CSiTa₂ (P4/mmm, no. 123) / GGA-PBE / volume of the conventional unit cell 56.69 Å³ / number of atoms in the cell 4